Calculated properties

| compound | symmetry | case | functional | result |
|---|---|---|---|---|
| Pd2La5O12 | C2/m | - | r²SCAN | d ln M/d ln V 0.21; bulk modulus −V(∂P/∂V) 134 GPa |
| ordered AgGaTe1.5Se0.5 | C2 | valence-band holes | HSE06+SOC | max. power factor/τ (Seebeck magnitude ≥ 100 μV/K, T = 300 K) 4.4 ×10¹⁰ W/(m K² s); max. power factor/τ (Seebeck magnitude ≥ 100 μV/K, T = 600 K) 18 ×10¹⁰ W/(m K² s) |
| FeLaBC | P4/nmm | - | r²SCAN | formation energy from the elements -0.19 eV/atom |
| BeAg2GeS4 | I-42m | - | GGA-PBEsol | compression modulus 74 GPa |